mBEEF predicts that Pt$_2$FePd$_5$ (space group I4/mmm, no. 139) has a unit cell volume (Z = 2) of 230.7 Å³. PET-MAD-S 1.6 (machine-learned potential) gives WAl$_4$ (space group I4/m, no. 87) a unit cell volume (Z = 2) of 150.7 Å³. r²SCAN predicts that Ca$_3$SbBO$_3$ (space group P6$_3$/mmc, no. 194) has a unit cell volume of 291.5 Å³ and a number of atoms in the cell of 16. r²SCAN predicts that Ti$_2$VFe (space group P4/mmm, no. 123) has a unit cell volume of 57.28 Å³ and a number of formula units Z of 1. rigid-ion Morse (force field) predicts that Ba$_3$GeO$_5$ (space group I4/mcm, no. 140) has a unit cell volume of 635.0 Å³, a number of formula units Z of 4 and a volume per atom of 17.64 Å³. r2SCAN+D4 gives calcite-type FeBO$_3$ a unit cell volume (hexagonal axes, 30 atoms) of 266.4 Å³. SOGGA gives VPt$_3$ (space group Pmmn, no. 59) a unit cell volume of 113.7 Å³ and a number of formula units Z of 2. vdW-DF3-opt2 gives Sr$_2$SnSe$_5$ (space group P2$_1$2$_1$2, no. 18) a unit cell volume of 1711 Å³ and a number of atoms in the cell of 64. r²SCAN gives ScSbO3 (space group C2/m) a unit cell volume (Z = 4) of 281.2 Å³. GGA-PBEsol predicts that Zn$_2$SnSiO$_6$ (space group P2$_1$/c, no. 14) has a unit cell volume of 192.8 Å³, a number of formula units Z of 2 and a volume per atom of 9.642 Å³. HSEsol gives Ge$_2$Sn$_7$C (space group R3m, no. 160) a unit cell volume (hexagonal axes) of 833.1 Å³ and a number of formula units Z of 3. r²SCAN predicts that KSc$_9$Zr$_4$O$_2$ (space group P$\bar{6}$m2, no. 187) has a unit cell volume of 352.0 Å³ and a number of atoms in the cell of 16. r²SCAN predicts that Hf$_3$Ir$_2$In$_3$ (space group P$\bar{6}$2m, no. 189) has a unit cell volume (Z = 1) of 157.0 Å³. rSCAN predicts that CaCu$_2$SiP (space group I4mm, no. 107) has a unit cell volume (10 atoms) of 156.4 Å³. GGA-PBEsol predicts that SrCaSi (space group Pnma, no. 62) has a unit cell volume of 352.5 Å³ and a number of atoms in the cell of 12. r2SCANh predicts that Li$_5$Sc$_4$ZrIr$_4$AlSn$_5$ (space group I$\bar{4}$, no. 82) has a unit cell volume (40 atoms) of 681.2 Å³. r²SCAN gives Ga$_6$AlN$_3$P$_4$ (space group R3m, no. 160) a unit cell volume (hexagonal axes) of 682.7 Å³, a number of formula units Z of 3 and a volume per atom of 16.26 Å³. r²SCAN predicts that As (space group Pm$\bar{3}$m, no. 221) has a unit cell volume of 19.73 Å³, a number of atoms in the cell of 1 and a volume per atom of 19.73 Å³. PET-OMat-S (machine-learned potential) predicts that InAlPAs (space group P3m1) has a unit cell volume (4 atoms) of 99.69 Å³. GGA-PBEsol gives Zr2Sn (space group P63/mmc) a unit cell volume (Z = 2) of 128.4 Å³ and a volume per atom of 21.41 Å³. MS2 predicts that NbAl (space group P63/mmc) has a unit cell volume of 69.05 Å³, a number of atoms in the cell of 4 and a volume per atom of 17.26 Å³. r²SCAN predicts that Pd2HfTl (space group Fm-3m) has a unit cell volume (16 atoms) of 286.4 Å³. r2SCAN+U gives CaMgVF$_6$ (space group P$\bar{3}$1c, no. 163) a unit cell volume (Z = 2) of 234.0 Å³. GGA-PBEsol gives ordered ZnAl$_{0.5}$In$_{1.5}$O$_4$ (space group R$\bar{3}$m, no. 166) a unit cell volume (hexagonal axes) of 499.2 Å³ and a number of atoms in the cell of 42.